Al₃AsP₂ (P3m1)
functional: DFT (r2SCAN)
hole eff. mass (directional harmonic avg.): 0.336 m_0

tetragonal yttrium oxychloride (P4/nmm), +3% (001) biaxial strain, out-of-plane dimension fixed
functional: DFT-PBEsol
hole eff. mass (directional harmonic avg.): 1.082 m_0
strain energy: 18.42 meV atom⁻¹
average in-plane normal stress (+ tensile, − compressive): 5.821 GPa

lanthanum scandate (P6̄m2)
functional: DFT-PBEsol
hole eff. mass (directional harmonic avg.): 1.490 m_0
G_VRH: 37.38 GPa
Young's modulus (Voigt–Reuss–Hill average): 101.3 GPa
second-order elastic constant C11: 157.1 GPa
second-order elastic constant C12: 103.9 GPa

Al3PAs2 (P3m1), -2% biaxial strain in the (10-10) plane
functional: WC
hole eff. mass (directional harmonic avg.): 0.286 m_0